{"formula": "Ca3Ni2Zn3", "sg": "Pnma, No. 62", "xc": "DFT (r2SCAN)", "energy above hull (E_hull) [meV per atom]": 2, "cohesive energy (E_coh) [eV per atom]": 2.74, "electronic DOS g(E_F) [per eV per atom]": 0.47, "γ_band [mJ/(mol K²)]": 8.80, "ρ_calc [g/cm3]": 4.44}
{"formula": "K3Cu2Br7", "sg": "I4/mmm, No. 139", "xc": "r2SCAN+rVV10", "energy above hull (E_hull) [meV per atom]": 20, "cohesive energy (E_coh) [eV per atom]": 2.97, "electronic DOS g(E_F) [per eV per atom]": 0.21, "γ_band [mJ/(mol K²)]": 5.8, "ρ_calc [g/cm3]": 3.99}
{"formula": "SrCaPd5Ge2", "sg": "P4/mmm, No. 123", "xc": "DFT (r2SCAN)", "energy above hull (E_hull) [meV per atom]": 90, "cohesive energy (E_coh) [eV per atom]": 4.22, "electronic DOS g(E_F) [per eV per atom]": 0.45, "γ_band [mJ/(mol K²)]": 9.63, "ρ_calc [g/cm3]": 7.92}
{"formula": "V5W4Cr", "sg": "P4/mmm, No. 123", "xc": "DFT (r2SCAN)", "energy above hull (E_hull) [meV per atom]": 25, "cohesive energy (E_coh) [eV per atom]": 5.91, "electronic DOS g(E_F) [per eV per atom]": 0.82, "γ_band [mJ/(mol K²)]": 19.4, "ρ_calc [g/cm3]": 12.27, "heat of formation with spin-orbit effects included [eV per atom]": -0.034}